{"formula": "intermetallic CaLaRu", "sg": "P4/mmm", "xc": "r²SCAN", "rigidity modulus [GPa]": 17, "E [GPa]": 47}
{"formula": "C6H14N4S2", "sg": "P-1", "xc": "r2SCAN+rVV10", "rigidity modulus [GPa]": 5.5, "E [GPa]": 14.3, "Poisson ratio": 0.31, "mass per unit volume [g cm⁻³]": 1.32, "K [GPa]": 11.7, "Ranganathan–Ostoja-Starzewski anisotropy index": 1.7}
{"formula": "VF5", "sg": "P212121", "xc": "r2SCAN+rVV10", "rigidity modulus [GPa]": 11.3, "E [GPa]": 27.2, "Poisson ratio": 0.21, "mass per unit volume [g cm⁻³]": 3.24, "K [GPa]": 15.4, "Ranganathan–Ostoja-Starzewski anisotropy index": 0.10}
{"formula": "Li2Zr3N4 (lithium zirconium nitride)", "sg": "P3m1", "xc": "r²SCAN", "rigidity modulus [GPa]": 106, "E [GPa]": 251}
{"formula": "Sc5 Si1 Te5", "sg": "C2/m", "xc": "r2SCAN+rVV10", "rigidity modulus [GPa]": 40, "E [GPa]": 99}
{"formula": "WFeP8 (tungsten iron phosphide)", "sg": "P-31c", "xc": "r²SCAN", "rigidity modulus [GPa]": 134, "E [GPa]": 314, "Poisson ratio": 0.17, "mass per unit volume [g cm⁻³]": 5.63, "K [GPa]": 160, "Ranganathan–Ostoja-Starzewski anisotropy index": 0.04}
{"formula": "RbNaMn2P2 (rubidium sodium manganese phosphide)", "sg": "P4/nmm", "xc": "r2SCAN+rVV10", "rigidity modulus [GPa]": 25, "E [GPa]": 59}
{"formula": "Ni3PtGe2 (nickel platinum germanide)", "sg": "P4mm", "xc": "r²SCAN", "rigidity modulus [GPa]": 32.8, "E [GPa]": 93.2, "Poisson ratio": 0.42, "mass per unit volume [g cm⁻³]": 11, "K [GPa]": 190, "Ranganathan–Ostoja-Starzewski anisotropy index": 4.3}
{"formula": "NiAl2O4", "sg": "P4122", "measured": "NiAl2O4 (spinel, Fd-3m): density 4.45 g/cm³", "xc": "r2SCAN+U", "rigidity modulus [GPa]": 121, "E [GPa]": 308, "Poisson ratio": 0.27, "mass per unit volume [g cm⁻³]": 4.52, "K [GPa]": 228, "Ranganathan–Ostoja-Starzewski anisotropy index": 0.27}
{"formula": "LaScGe (lanthanum scandium germanide)", "sg": "I4/mmm", "xc": "r²SCAN", "rigidity modulus [GPa]": 43, "E [GPa]": 106}
{"formula": "intermetallic SrAu2Zn3", "sg": "P6/mmm", "xc": "r²SCAN", "rigidity modulus [GPa]": 30.7, "E [GPa]": 81.8, "Poisson ratio": 0.33, "mass per unit volume [g cm⁻³]": 9.65, "K [GPa]": 79.3, "Ranganathan–Ostoja-Starzewski anisotropy index": 0.12}
{"formula": "intermetallic HfIr2", "sg": "Cmmm", "xc": "r²SCAN", "rigidity modulus [GPa]": 130, "E [GPa]": 336}
{"formula": "GaAlS3 (gallium aluminum sulfide)", "sg": "Cc", "xc": "r²SCAN", "rigidity modulus [GPa]": 26.1, "E [GPa]": 63.2, "Poisson ratio": 0.21, "mass per unit volume [g cm⁻³]": 2.92, "K [GPa]": 35.2, "Ranganathan–Ostoja-Starzewski anisotropy index": 0.39}
{"formula": "LaNi2PtB (lanthanum nickel platinum boride)", "sg": "Imma", "xc": "r²SCAN", "rigidity modulus [GPa]": 53.5, "E [GPa]": 142, "Poisson ratio": 0.33, "mass per unit volume [g cm⁻³]": 9.80, "K [GPa]": 137, "Ranganathan–Ostoja-Starzewski anisotropy index": 0.19}
{"formula": "cubic VFeSb", "xc": "r²SCAN", "rigidity modulus [GPa]": 44, "E [GPa]": 108}
{"formula": "Cu3 Ir2 Li2 Na1 O12", "sg": "Pn-3", "xc": "r2SCAN+U", "rigidity modulus [GPa]": 71, "E [GPa]": 179}
{"formula": "Ag1 Ge2 Sn1 Te4", "sg": "P2/m", "xc": "r2SCAN+rVV10", "rigidity modulus [GPa]": 24.9, "E [GPa]": 65.1, "Poisson ratio": 0.31, "mass per unit volume [g cm⁻³]": 6.85, "K [GPa]": 56.7, "Ranganathan–Ostoja-Starzewski anisotropy index": 1.2}
{"formula": "CuGa5", "sg": "I4/mcm", "xc": "r²SCAN", "rigidity modulus [GPa]": 26.3, "E [GPa]": 70.8, "Poisson ratio": 0.34, "mass per unit volume [g cm⁻³]": 6.87, "K [GPa]": 74.2, "Ranganathan–Ostoja-Starzewski anisotropy index": 0.47}
{"formula": "FeNi2Si3 (iron nickel silicide)", "sg": "P-3m1", "xc": "r²SCAN", "rigidity modulus [GPa]": 33, "E [GPa]": 94}
{"formula": "intermetallic Mg4Ag5Zn", "sg": "P4/mmm", "xc": "r²SCAN", "rigidity modulus [GPa]": 31.0, "E [GPa]": 81.9, "Poisson ratio": 0.32, "mass per unit volume [g cm⁻³]": 6.67, "K [GPa]": 76.1, "Ranganathan–Ostoja-Starzewski anisotropy index": 3.3}
{"formula": "Ba2AlNbO6 (barium aluminum niobium oxide)", "sg": "Fm-3m", "xc": "r²SCAN", "rigidity modulus [GPa]": 105, "E [GPa]": 262, "Poisson ratio": 0.25, "mass per unit volume [g cm⁻³]": 6.42, "K [GPa]": 175, "Ranganathan–Ostoja-Starzewski anisotropy index": 0.55}
{"formula": "intermetallic SrMgRh2Ga2", "sg": "P-3m1", "xc": "r²SCAN", "rigidity modulus [GPa]": 40.3, "E [GPa]": 103, "Poisson ratio": 0.28, "mass per unit volume [g cm⁻³]": 6.43, "K [GPa]": 75.0, "Ranganathan–Ostoja-Starzewski anisotropy index": 0.82}
{"formula": "UFe2Si2 (uranium iron silicide)", "sg": "I4/mmm", "xc": "r²SCAN", "rigidity modulus [GPa]": 37, "E [GPa]": 100}
{"formula": "AgZn2AlTe4 (silver zinc aluminum telluride)", "sg": "I-4", "xc": "r2SCAN+rVV10", "rigidity modulus [GPa]": 21, "E [GPa]": 55}
{"formula": "Mg1 O10 P2 Sb2", "sg": "P1", "xc": "r²SCAN", "rigidity modulus [GPa]": 27.4, "E [GPa]": 70.4, "Poisson ratio": 0.28, "mass per unit volume [g cm⁻³]": 3.88, "K [GPa]": 48.4, "Ranganathan–Ostoja-Starzewski anisotropy index": 2.0}
{"formula": "intermetallic MgInSn4", "sg": "C2/m", "xc": "r²SCAN", "rigidity modulus [GPa]": 8.2, "E [GPa]": 23.2, "Poisson ratio": 0.42, "mass per unit volume [g cm⁻³]": 6.41, "K [GPa]": 48.0, "Ranganathan–Ostoja-Starzewski anisotropy index": 14}
{"formula": "intermetallic Sc4Au3In", "sg": "R-3m", "xc": "r²SCAN", "rigidity modulus [GPa]": 35.0, "E [GPa]": 94.2, "Poisson ratio": 0.35, "mass per unit volume [g cm⁻³]": 9.16, "K [GPa]": 103, "Ranganathan–Ostoja-Starzewski anisotropy index": 0.60}
{"formula": "Ag2 O3 Si1", "sg": "Pca2_1", "xc": "r2SCAN+rVV10", "rigidity modulus [GPa]": 12, "E [GPa]": 36}
{"formula": "Sb2 Sr1 Te4", "sg": "R-3m", "xc": "r2SCAN+rVV10", "rigidity modulus [GPa]": 20, "E [GPa]": 49}
{"formula": "Ga1 Mg1 N4 Sb1 Zn1", "sg": "Pc", "xc": "r2SCAN+rVV10", "rigidity modulus [GPa]": 77, "E [GPa]": 199}
{"formula": "intermetallic Ti3Tc2Pd", "sg": "P-3m1", "xc": "r²SCAN", "rigidity modulus [GPa]": 94, "E [GPa]": 244}
{"formula": "intermetallic Ni5Ir", "sg": "Amm2", "xc": "r²SCAN", "rigidity modulus [GPa]": 89.5, "E [GPa]": 238, "Poisson ratio": 0.33, "mass per unit volume [g cm⁻³]": 11.8, "K [GPa]": 231, "Ranganathan–Ostoja-Starzewski anisotropy index": 0.36}